First-principles data

Calculations on In3Te2S2 (P-1) with GGA-PBEsol yield a unit-cell volume of 181.1 Å³ and a number of formula units Z of 1.

With GGA-PBE, we obtain for Li2Pt (P6/mmm) a unit-cell volume (Z = 1) of 40.73 Å³.

Calculations on ZrCo6Ge6 (P6/mmm) with r²SCAN yield a unit-cell volume of 168.0 Å³, a number of atoms in the cell of 13 and a volume per atom of 12.92 Å³.

With r²SCAN+rVV10, we obtain for ReTlKCl6 (P-31c) a unit-cell volume (18 atoms) of 539.1 Å³.

Calculations on RbPrO2 (R-3m) with r²SCAN yield a unit-cell volume (hexagonal axes) of 231.5 Å³, a number of formula units Z of 3 and a volume per atom of 19.29 Å³.

Calculations on Mg2Si2SbPAs2 (P1) with HSE06 yield a unit-cell volume of 385.2 Å³ and a number of atoms in the cell of 16.

Calculations on RuSiO4 (I4_1md) with LDA yield a unit-cell volume (24 atoms) of 213.1 Å³.

Calculations on calcium orthostannate (I4/mmm) with HSE06 yield a unit-cell volume of 192.3 Å³, a number of atoms in the cell of 14 and a volume per atom of 13.73 Å³.

Calculations on Au (Fm-3m) with LDA yield a unit-cell volume (4 atoms) of 67.46 Å³.

With SevenNet-l3i5 (machine-learned potential), we obtain for GaAlO3 (R3c) a unit-cell volume (hexagonal axes) of 281.3 Å³ and a number of formula units Z of 6.

With HSE06, we obtain for BaSrLa4O8 (Pmc21) a unit-cell volume (28 atoms) of 486.1 Å³.

With PBE+D3(BJ), we obtain for LiICl2 (R-3m) a unit-cell volume (hexagonal axes, Z = 3) of 372.1 Å³.

Calculations on Ga3AsS2 (Immm) with HSE06 yield a unit-cell volume of 217.8 Å³ and a number of formula units Z of 2.

With r²SCAN, we obtain for Pd4Sc3Y (P4/mmm) a unit-cell volume of 150.1 Å³ and a number of atoms in the cell of 8.

Calculations on RhNa2CsCl6 (R-3) with LDA yield a unit-cell volume (hexagonal axes) of 846.0 Å³ and a number of formula units Z of 3.

Calculations on Sn6Co4Ca (I-42m) with r²SCAN+rVV10 yield a unit-cell volume (22 atoms) of 409.4 Å³.

Calculations on Pd3NaB (P6/mmm) with r²SCAN yield a unit-cell volume of 147.5 Å³ and a number of atoms in the cell of 10.

Calculations on CsCl-type AuMg with r²SCAN+rVV10 yield a unit-cell volume (Z = 1) of 34.52 Å³ and a volume per atom of 17.26 Å³.

Calculations on silver antimony sulfide (Pma2) with rev-vdW-DF2 yield a unit-cell volume (Z = 2) of 174.5 Å³.

Calculations on GaInMg2Li2O6 (C2) with HSE06 yield a unit-cell volume of 227.9 Å³ and a number of formula units Z of 2.

Calculations on AuPt6V (P4/mmm) with r²SCAN yield a unit-cell volume (8 atoms) of 121.8 Å³.

With r²SCAN, we obtain for ScSrF5 (Immm) a unit-cell volume (14 atoms) of 245.7 Å³ and a volume per atom of 17.55 Å³.

Calculations on LaCuOS (P4/nmm) with r²SCAN yield a unit-cell volume (Z = 2) of 134.9 Å³.

With HISS, we obtain for Hg4S3Se (Cm) a unit-cell volume of 419.7 Å³ and a number of formula units Z of 2.